GGA-PBEsol gives IrPt8 (I4/mmm) a volume of the conventional unit cell (Z = 2) of 268.7 Å³.
GGA-PBEsol predicts that lutetium (Lu) (P63/mmc) has a volume of the conventional unit cell of 55.19 Å³ and a number of atoms in the cell of 2.
GGA-PBEsol predicts that AuIn3 (I4/mmm) has a volume of the conventional unit cell (8 atoms) of 179.8 Å³.
optB88-vdW predicts that Sc6TeSe5 (P3m1) has a volume of the conventional unit cell of 283.6 Å³ and a number of formula units Z of 1.
optPBE-vdW predicts that D022 VPd3 (I4/mmm) (remark: not the ground state) has a volume of the conventional unit cell of 118.4 Å³ and a number of formula units Z of 2.
r²SCAN gives Zr2InSn (P4/mmm) a volume of the conventional unit cell of 88.36 Å³ and a number of formula units Z of 1.
PET-OMat-S (machine-learned potential) gives Cu2ZnGeS4 (Aem2) a volume of the conventional unit cell (Z = 4) of 610.3 Å³ and a volume per atom of 19.07 Å³.
LDA gives CuN2 (R-3m) a volume of the conventional unit cell (hexagonal axes, Z = 3) of 77.27 Å³.
SevenNet-0 (machine-learned potential) gives Ba2LaNbO6 (C2/m) a volume of the conventional unit cell (Z = 2) of 333.7 Å³.
GGA-PBEsol predicts that HgCd4S2Se3 (Cm) has a volume of the conventional unit cell of 539.6 Å³ and a number of atoms in the cell of 20.
HSE gives HgAl4Sb4S (R3m) a volume of the conventional unit cell (hexagonal axes, Z = 3) of 860.8 Å³.
rev-vdW-DF2 predicts that SrMn2As2 (P-3m1) has a volume of the conventional unit cell of 109.5 Å³, a number of atoms in the cell of 5 and a volume per atom of 21.89 Å³.